DFT results

According to PBEsol, In3Al2P3As2 (Imm2, No. 44) (+2% equibiaxial strain in (001), other strain components zero) has a softest optical mode frequency at q = 0 (negative if unstable) of 47.46 cm-1.
At the r2SCAN level, TaPd2 (Cmcm, No. 63) (remark: doubtful) shows a softest optical mode frequency at q = 0 (negative if unstable) of 17.34 cm-1.
At the rVV10 level, Ti2Mo2S5Se3 (P3m1) (+2.25% shear strain between [11-20] and [1-100]) shows a softest optical mode frequency at q = 0 (negative if unstable) of 14.10 cm-1.
According to r2SCAN, KC (P-62m, No. 189) has a softest optical mode frequency at q = 0 (negative if unstable) of 32.78 cm-1, an average high-frequency dielectric constant of 2.550, a static refractive index n(0) averaged over directions of 1.597 and a birefringence Δn (ne − no) of 0.102.
According to r2SCAN, hexagonal Gd2O2S (P-3m1) has a softest optical mode frequency at q = 0 (negative if unstable) of 104.7 cm-1.
According to SOGGA, Ga5N3As2 (R3m) has a softest optical mode frequency at q = 0 (negative if unstable) of 37.01 cm-1.
At the PBEsol level, SrHfF6 (R-3m, No. 166) (at the lattice parameters of SrTiF6) shows a softest optical mode frequency at q = 0 (negative if unstable) of -102.6 cm-1, an average high-frequency dielectric constant of 2.526, a static refractive index n(0) averaged over directions of 1.589 and a birefringence Δn (ne − no) of 0.031.
At the HSEsol level, Mg3Sc3Zn2Al (P-62m) shows a softest optical mode frequency at q = 0 (negative if unstable) of 97.48 cm-1.
According to PET-OMat-S+D3(BJ) (machine-learned potential), MgGe2O5 (Cmcm) has a softest optical mode frequency at q = 0 (negative if unstable) of 112.5 cm-1, a mean κ_lat (T = 300 K) of 5.996 W/mK and an average κL at room temperature (isotopically pure) of 6.048 W/mK.
According to PET-OMAD-S (machine-learned potential), Zr2InN (P63/mmc, No. 194) has a softest optical mode frequency at q = 0 (negative if unstable) of 58.39 cm-1.
According to HSE06, TiPt6Pd (P4/mmm) (at 5 GPa) has a softest optical mode frequency at q = 0 (negative if unstable) of 89.84 cm-1.
According to bond-order (force field), Cd4SeTe3 (Pm) (-1.5% biaxial strain in the (001) plane, other dimensions held) has a softest optical mode frequency at q = 0 (negative if unstable) of 42.45 cm-1.
According to r2SCAN, GaAl3As3Sb (Cm, No. 8) (biaxially strained by -0.5% in the (100) plane) has a softest optical mode frequency at q = 0 (negative if unstable) of 60.90 cm-1.
At the r2SCAN level, GaAl2P3 (P3m1, No. 156) (under 0.5 GPa) shows a softest optical mode frequency at q = 0 (negative if unstable) of 86.88 cm-1, a mean κ_lat (T = 300 K) of 54.41 W/mK, a lattice thermal conductivity perpendicular to the c axis at room temperature of 62.26 W/mK, a κL along the c axis at room temperature of 38.72 W/mK and an average κL at room temperature (isotopically pure) of 55.70 W/mK.
At the PET-OMAD-S (machine-learned potential) level, Pd5In (P4/mmm) shows a softest optical mode frequency at q = 0 (negative if unstable) of 90.78 cm-1.
According to PET-OMat-S (machine-learned potential), TiMnMo (Imma, No. 74) has a softest optical mode frequency at q = 0 (negative if unstable) of 131.1 cm-1.
According to PET-OMat-S (machine-learned potential), TlAlNAs (R3m, No. 160) has a softest optical mode frequency at q = 0 (negative if unstable) of 21.83 cm-1.
At the HSE06+D3(BJ) level, CuSnS3 (R-3, No. 148) shows a softest optical mode frequency at q = 0 (negative if unstable) of 61.04 cm-1.
According to PBEsol, W4Mo2C3Si3 (P3m1, No. 156) has a softest optical mode frequency at q = 0 (negative if unstable) of 65.35 cm-1, a phonon contribution to the basal-plane electrical resistivity at room temperature of 45.14 μΩ-cm, a c-axis electron-phonon resistivity at room temperature of 215.3 μΩ-cm, a λep of 0.734 and a conduction-electron mean free path at room temperature of 3.045 nm.
At the PBEsol level, Cu2InCoSe4 (I-42m) shows a softest optical mode frequency at q = 0 (negative if unstable) of 61.22 cm-1.
According to BLYP, Mg2RuH6 (Fm-3m, No. 225) has a softest optical mode frequency at q = 0 (negative if unstable) of -383.4 cm-1, an average high-frequency dielectric constant of 5.033, a static refractive index n(0) averaged over directions of 2.243 and a birefringence Δn (ne − no) of 0.000.
At the PET-OMAD-S (machine-learned potential) level, In2Al4P3As3 (P3m1, No. 156) shows a softest optical mode frequency at q = 0 (negative if unstable) of 33.75 cm-1.
According to rVV10, CrCo3 (Pm-3m) has a softest optical mode frequency at q = 0 (negative if unstable) of 182.8 cm-1.
According to rev-vdW-DF2, CdAgBi (P63mc) has a softest optical mode frequency at q = 0 (negative if unstable) of 31.50 cm-1.